First-principles data

Crystal & Method & Remark & Result \\
\hline
P63/mmc MoSe2(0001) on R-3m Ca2AsI(0001) & r2SCAN+rVV10 with HSE06 band edges & - & valence band step from Ca$_2$AsI to MoSe$_2$ -0.186 eV; conduction band step from Ca$_2$AsI to MoSe$_2$ -0.889 eV \\
P63mc AlN(10-10) on P63/mmc MgMoN2(10-10) & r2SCAN+rVV10 with HSE06 band edges & - & valence band step from MgMoN$_2$ to AlN -3.50 eV; conduction band step from MgMoN$_2$ to AlN 0.863 eV \\
film of P$\bar{4}$m2 AlInAs$_2$ (001) [zincblende (100)] on C2/m Al$_2$O$_3$ (100) & r2SCAN+rVV10 with HSE06 band edges & - & valence band step from Al$_2$O$_3$ to AlInAs$_2$ 3.75 eV; conduction band step from Al$_2$O$_3$ to AlInAs$_2$ -1.49 eV \\
I-42d CuInTe2(110) on I-42d CdSnAs2(110) & r2SCAN+rVV10 with HSE06 band edges & not checked against measurements & valence band step from CdSnAs$_2$ to CuInTe$_2$ 0.06 eV; conduction band step from CdSnAs$_2$ to CuInTe$_2$ 0.70 eV \\
film of Pm$\bar{3}$m RbCaF$_3$ (100) on P4/nmm SnO (001) & r2SCAN+rVV10 with HSE06 band edges & - & valence band step from SnO to RbCaF$_3$ -4.53 eV; conduction band step from SnO to RbCaF$_3$ 3.94 eV \\
film of F$\bar{4}$3m GaAs (110) on F$\bar{4}$3m BeTe (110) & r2SCAN+rVV10 with dielectric-dependent hybrid r2SCAN band edges & - & valence band step from BeTe to GaAs 0.39 eV \\
film of P$\bar{3}$m1 MgBe$_2$N$_2$ (10$\bar{1}$1) on P4$_2$/mnm MgF$_2$ (101) & r2SCAN+rVV10 with HSE06 band edges & - & valence band step from MgF$_2$ to MgBe$_2$N$_2$ 5.71 eV; conduction band step from MgF$_2$ to MgBe$_2$N$_2$ 1.50 eV \\
P63mc CdBr2(0001) [4H polytype] on R3c Ag3AsSe3(11-20) & r2SCAN+rVV10 with HSE06 band edges & - & valence band step from Ag$_3$AsSe$_3$ to CdBr$_2$ -2.86 eV; conduction band step from Ag$_3$AsSe$_3$ to CdBr$_2$ -0.317 eV \\